DFT results

Q: What does r2SCAN meta-GGA give for Ce₃PrPm₂N₆ in C2/m?
A: The plasma frequency is 2.31 eV, the vF,rms is 2.52 ×10⁵ m/s, the ρ0λ product is 27.3 ×10⁻¹⁶ Ω m², the minimum unscreened plasma frequency is 1.86 eV, the maximum plasma energy ħω_p is 2.51 eV and the product of resistivity and electron mean free path along the most favourable axis is 23.6 ×10⁻¹⁶ Ω m².

Task: estimate the r2SCAN meta-GGA result for CoPtSi₄ in R3̄m (remark: metallic, and in good metals electrons carry most of the heat).
Answer: electronic thermal conductivity from the Wiedemann–Franz law at 300 K 62 W m-1 K-1, Pugh's ratio B/G 3.33, longitudinal wave speed cL 5.91 km s⁻¹, sound velocity vT (shear mode) 2.74 km s⁻¹, average elastic wave velocity vm 3.08 km s⁻¹, T_Debye 380 K and minimum phonon thermal conductivity 1.1 W m-1 K-1

Q: What does r2SCAN with HSE06 band edges give for SrCuScS3 in Cmcm?
A: The p-type doping limit above the VBM is -0.39 eV and the n-type doping limit below the CBM is 0.42 eV.

Q: What does HSE06 hybrid DFT give for S on O's site next to Y on Hf's site in monoclinic HfO2 in P21/c (remark: a level of S_O–Y_Hf may be missing)?
A: The (1+/3+) thermodynamic transition level above the valence band edge is 1.68 eV, the (1+/3+) thermodynamic transition level below the conduction band edge is 4.00 eV, the (1−/1+) thermodynamic transition level above the valence band edge is 2.29 eV and the (1−/1+) thermodynamic transition level below the conduction band edge is 3.40 eV.

Q: What does PBEsol+DMFT give for PdAg₂F₅ in C2/m?
A: The largest screened d-shell local moment in the paramagnetic phase is 1.673 μ_B and the maximum short-time (τ = 0) d-shell moment is 1.759 μ_B.

Task: estimate the r2SCAN meta-GGA result for Mg₂IrGe₂ in C2/m.
Answer: ρλ along the worst axis 28.2 ×10⁻¹⁶ Ω m²

Task: estimate the HSE06 hybrid DFT result for Na₂CdF₄ in Pbam.
Answer: calculated E_gap 6.1 eV

Q: What does r2SCAN meta-GGA give for Al₈SiO₁₄ in Pmc2₁?
A: The bulk modulus of elasticity is 115 GPa.